DFT results

Q: What does DFT-r2SCAN give for GdPt4Tl (space group F-43m)?
A: The cell volume V is 446.9 Å³, the number of formula units Z is 4 and the volume per atom is 18.62 Å³.

Q: What does r²SCAN+U+rVV10 give for vanadium(II) bromide (space group Fd-3m)?
A: The cell volume V (Z = 16) is 1226 Å³.

Q: What does DFT-r2SCAN give for S7 Y5 (space group C2/m)?
A: The cell volume V (24 atoms) is 549.6 Å³.

Q: What does DFT-r2SCAN give for Cu6TaNbSe8 (space group F-43m)?
A: The cell volume V is 1455 Å³ and the number of atoms in the cell is 64.

Task: estimate the DFT-PBEsol result for Ir2 O6 Y1 (space group P-31m) (remark: not the ground state).
Answer: cell volume V 110.8 Å³ and number of atoms in the cell 9

Q: What does DFT-r2SCAN give for Cs1 Mg2 Na1 Sb2 (space group P4mm)?
A: The cell volume V is 208.2 Å³ and the number of formula units Z is 1.

Q: What does DFT-HSE06 give for Cd2 Co1 Mn1 (space group P4/mmm) (remark: doubtful)?
A: The cell volume V (Z = 1) is 69.71 Å³.

Task: estimate the DFT-r2SCAN result for As4 Co3 La2 Ru1 (space group P-4m2).
Answer: cell volume V (10 atoms) 170.0 Å³

Task: estimate the DFT (LDA) result for AlGaAs2 (space group Cm) (remark: doubtful).
Answer: cell volume V (16 atoms) 357.6 Å³

Q: What does MACE-MPA-0 (machine-learned potential) give for Pd1 Si2 Ti2 (space group P4/mbm)?
A: The cell volume V (Z = 2) is 148.5 Å³.

Q: What does DFT-PBE give for TiMoN2 (space group P-3m1)?
A: The cell volume V (4 atoms) is 39.58 Å³.

Q: What does DFT-r2SCAN give for Cd4 S1 Se2 Te1 (space group Pmm2)?
A: The cell volume V is 235.4 Å³ and the number of formula units Z is 1.

Q: What does DFT-r2SCAN give for Ca3 Pd1 Sr1 (space group Pm-3m)?
A: The cell volume V is 190.5 Å³, the number of atoms in the cell is 5 and the volume per atom is 38.10 Å³.

Q: What does r²SCAN+U give for Br1 Cl3 Ni2 (space group R-3m)?
A: The cell volume V (hexagonal axes) is 766.8 Å³ and the number of formula units Z is 6.

Task: estimate the DFT-PBEsol result for Ge1 O8 Sn1 Zr2 (space group Pmm2).
Answer: cell volume V 131.3 Å³ and number of formula units Z 1

Q: What does DFT-r2SCAN give for InMnVF6 (space group P312)?
A: The cell volume V is 148.3 Å³ and the number of atoms in the cell is 9.

Q: What does DFT-r2SCAN give for Ca1 Co1 Sn1 (space group P4/nmm)?
A: The cell volume V is 139.0 Å³ and the number of atoms in the cell is 6.

Q: What does DFT-PBEsol give for Ag2 Al5 (space group C2/m)?
A: The cell volume V is 227.3 Å³ and the number of atoms in the cell is 14.

Task: estimate the DFT-PBE result for Cu3Au-type Pt3Sn.
Answer: cell volume V 67.65 Å³ and number of atoms in the cell 4

Q: What does r²SCAN+U give for NiGaF5 (space group C2/c)?
A: The cell volume V is 326.5 Å³ and the number of formula units Z is 4.

Task: estimate the r²SCAN+D3(BJ) result for 3C-aluminum nitride.
Answer: cell volume V (Z = 4) 83.05 Å³

Task: estimate the DFT-PBE result for Al2 Ti1 (space group I41/amd).
Answer: cell volume V 382.7 Å³ and number of formula units Z 8

Task: estimate the DFT-PBEsol result for Ag3 Pd1 Zr4 (space group P4/mmm).
Answer: cell volume V (Z = 1) 149.0 Å³ and volume per atom 18.63 Å³

Q: What does BEEF-vdW give for Cu1 Ni2 Pd2 (space group Cmcm)?
A: The cell volume V (Z = 4) is 266.5 Å³.

Q: What does GFN1-xTB (tight binding) give for rock-salt VN (space group Fm-3m)?
A: The cell volume V is 66.66 Å³ and the number of formula units Z is 4.

Task: estimate the DFT-r2SCAN result for ScTe (space group P63/mmc).
Answer: cell volume V (Z = 4) 204.0 Å³

Task: estimate the r²SCAN+D3(BJ) result for 2H-MoSSe (space group P63mc).
Answer: cell volume V (Z = 2) 114.4 Å³ and volume per atom 19.07 Å³

Task: estimate the MACE-MPA-0 (machine-learned potential) result for InAlMgO4 (space group R3m).
Answer: cell volume V (hexagonal axes) 242.3 Å³ and number of formula units Z 3

Q: What does DFT (LDA) give for Mg2 O10 Sn3 Ti1 (space group Cm)?
A: The cell volume V is 395.4 Å³, the number of formula units Z is 2 and the volume per atom is 12.36 Å³.

Task: estimate the DFT-r2SCAN result for Si1 Ti1 Zn2 (space group P4/mmm).
Answer: cell volume V 56.08 Å³, number of formula units Z 1 and volume per atom 14.02 Å³

Task: estimate the CHGNet 0.3.0 (machine-learned potential) result for L12 AuAg3 (space group Pm-3m).
Answer: cell volume V (4 atoms) 71.97 Å³ and volume per atom 17.99 Å³

Task: estimate the DFT-r2SCAN result for As1 Cu3 S4 (space group Pm).
Answer: cell volume V 146.9 Å³, number of atoms in the cell 8 and volume per atom 18.36 Å³